{"formula": "RbTlSiS3", "sg": "C2/m", "xc": "hybrid DFT (HSE06)", "total magnetic moment [μB per formula unit]": 0.00}
{"formula": "Ta6Mo5Fe", "sg": "Immm", "xc": "DFT (r2SCAN)", "remark": "the magnetic order is undecided", "total magnetic moment [μB per formula unit]": 0.00}
{"formula": "hexagonal yttria", "sg": "P-3m1", "xc": "DFT (r2SCAN)", "total magnetic moment [μB per formula unit]": 0.00}
{"formula": "BiBaLi", "sg": "Pnma", "xc": "HSE06+D3", "total magnetic moment [μB per formula unit]": 0.00}
{"formula": "NiTiF8", "sg": "C2", "xc": "r2SCAN+rVV10", "total magnetic moment [μB per formula unit]": 0.00}
{"formula": "sulvanite copper tantalum telluride", "xc": "hybrid DFT (HSE06)", "total magnetic moment [μB per formula unit]": 0.00}
{"formula": "beryllium fluoride (BeF2)", "sg": "Immm", "xc": "DFT (r2SCAN)", "total magnetic moment [μB per formula unit]": 0.00}
{"formula": "AuAgSc", "sg": "I4mm", "xc": "DFT (PBEsol)", "total magnetic moment [μB per formula unit]": 0.00}
{"formula": "Hf3Li2N4", "sg": "R-3m", "xc": "DFT (r2SCAN)", "total magnetic moment [μB per formula unit]": 0.00}
{"formula": "In24CoAs7Te24", "sg": "P1", "xc": "r2SCAN+rVV10", "remark": "the magnetic order is undecided", "total magnetic moment [μB per formula unit]": 2.01}
{"formula": "Bi2Sr3Te3", "sg": "Pmm2", "xc": "DFT (r2SCAN)", "total magnetic moment [μB per formula unit]": 0.00}
{"formula": "La2Tc3O9", "sg": "Imma", "xc": "hybrid DFT (HSE06)", "total magnetic moment [μB per formula unit]": 0.00}
{"formula": "CuTlRbBr4", "sg": "P-1", "xc": "r2SCAN+rVV10", "total magnetic moment [μB per formula unit]": 0.00}
{"formula": "GaZn2AgSe4", "sg": "I-42m", "xc": "DFT (r2SCAN)", "total magnetic moment [μB per formula unit]": 0.00}
{"formula": "Hg3BaS4", "sg": "I222", "xc": "HSEsol", "total magnetic moment [μB per formula unit]": 0.00}
{"formula": "Mg2OS", "sg": "Pmmn", "xc": "hybrid DFT (HSE06)", "total magnetic moment [μB per formula unit]": 0.00}
{"formula": "ZnCo2Lu3", "sg": "P4/mmm", "xc": "LDA+U", "total magnetic moment [μB per formula unit]": 0.00}
{"formula": "UCdPb2O8", "sg": "Pmmm", "xc": "DFT (r2SCAN)", "total magnetic moment [μB per formula unit]": 0.00}
{"formula": "La3PS2", "sg": "Immm", "xc": "DFT (r2SCAN)", "total magnetic moment [μB per formula unit]": 0.00}
{"formula": "NiBaO2", "sg": "P3121", "xc": "LDA+U", "total magnetic moment [μB per formula unit]": 2.0}
{"formula": "AlZnPt5Ir", "sg": "P4/mmm", "xc": "DFT (r2SCAN)", "total magnetic moment [μB per formula unit]": 0.00}
{"formula": "Nb3HfN6", "sg": "P21/m", "xc": "DFT (r2SCAN)", "total magnetic moment [μB per formula unit]": 0.00}
{"formula": "ZnCu4Ge2S7", "sg": "Cc", "xc": "DFT (r2SCAN)", "total magnetic moment [μB per formula unit]": 0.00}
{"formula": "Ta8Ba5Te9", "sg": "Cmmm", "xc": "DFT (r2SCAN)", "remark": "the magnetic order is undecided", "total magnetic moment [μB per formula unit]": 0.00}
{"formula": "GaCo2", "sg": "Pnma", "xc": "DFT (r2SCAN)", "total magnetic moment [μB per formula unit]": 3.05}
{"formula": "Pd2ZrCeSb2", "sg": "P-3m1", "xc": "hybrid DFT (HSE06)", "remark": "not the ground state", "total magnetic moment [μB per formula unit]": 1.11}
{"formula": "Mg3FeF8", "sg": "Cmmm", "xc": "PBEsol+U", "remark": "another spin order may be lower", "total magnetic moment [μB per formula unit]": 4.00}
{"formula": "HfScMnCu3O6", "sg": "P6322", "xc": "r2SCAN+U", "remark": "the magnetic order is undecided", "total magnetic moment [μB per formula unit]": 0.00}
{"formula": "MnTiBa2O6", "sg": "P4/mmm", "xc": "DFT (PBEsol)", "remark": "not the ground state", "total magnetic moment [μB per formula unit]": 3.0}
{"formula": "MoTiVS6", "sg": "P3m1", "xc": "r2SCAN+rVV10", "remark": "another spin order may be lower", "total magnetic moment [μB per formula unit]": 0.97}
{"formula": "BiRhZr", "sg": "F-43m", "xc": "DFT (r2SCAN)", "total magnetic moment [μB per formula unit]": 0.00}
{"formula": "Gd3Fe5O12", "sg": "Ia-3d", "xc": "mTASK", "total magnetic moment [μB per formula unit]": 46.0}